crystal  space group  case  theory  electronic heat capacity coefficient γ [mJ/(mol K²)]
Na2LiNiH6  Fm-3m  at 9 GPa  PBEsol+DMFT  6.01
NbAu2  P6/mmm  -  PBEsol+DMFT  2.400